First-principles data

| formula | theory | metal–substrate distance [angstrom] |
|---|---|---|
| CuAu(101) on NaCl(001) (rock salt structure) | r2SCAN+rVV10 | 2.87 |
| Ti(0001)/ThO₂(110) interface | r2SCAN+rVV10 | 1.51 |
| Bi(0001)/KCl(110) interface | r2SCAN+rVV10 | 3.35 |
| V(110)/baddeleyite-type HfO₂(1̄11) interface | r2SCAN+rVV10 | 1.29 |